DFT results

[DFT (r2SCAN)] hexagonal Pd2Si, uniaxial strain ∥ [11-20]: +1.5%, transverse dimensions constant: D(E) averaged from about 0.2 eV below to about 0.2 eV above EF = 0.203 states/eV per atom, energy relative to the unstrained structure = 2.342 meV atom⁻¹, uniaxial stress (+ tensile, − compressive) = 3.444 GPa